| crystal | symmetry | functional | remark | result |
|---|---|---|---|---|
| As1 Mn2 | P4/nmm | DFT (r2SCAN) | - | conventional cell volume (6 atoms) 94.14 Å³ |
| Al7 Bi1 Ga16 In8 O48 | C2 | HSEsol | - | conventional cell volume (160 atoms) 1765 Å³ |
| Be1 Mg4 S4 Se2 Zn1 | Amm2 | DFT (PBEsol) | - | conventional cell volume 416.1 Å³; number of atoms in the cell 24 |
| D022 VPd3 | I4/mmm | HISS | doubtful | conventional cell volume (8 atoms) 119.9 Å³ |
| Heusler CuAuZn2 | - | DFT (r2SCAN) | - | conventional cell volume 226.2 Å³; number of atoms in the cell 16 |
| ThCr2Si2-type BaRu2As2 | I4/mmm | DFT (r2SCAN) | - | conventional cell volume (10 atoms) 214.9 Å³ |
| As1 Mn1 | P6_3/mmc | MACE-MPA-0 (machine-learned potential) | - | conventional cell volume 66.01 Å³; number of atoms in the cell 4 |
| Na2BaO | P4/nmm | r2SCAN+rVV10 | - | conventional cell volume (Z = 2) 229.0 Å³ |
| Ru1 Si1 | F-43m | DFT (PBEsol) | - | conventional cell volume (Z = 4) 145.3 Å³; volume per atom 18.16 Å³ |
| Cu3In2AlO6 | C2/m | CHGNet 0.3.0 (machine-learned potential) | - | conventional cell volume (Z = 2) 307.8 Å³; volume per atom 12.82 Å³ |
| Cd1 O8 Th1 V2 | I-4m2 | r2SCAN+rVV10 | - | conventional cell volume (24 atoms) 332.4 Å³ |
| wurtzite AlN | - | DFT (r2SCAN) | - | conventional cell volume 41.54 Å³; number of atoms in the cell 4 |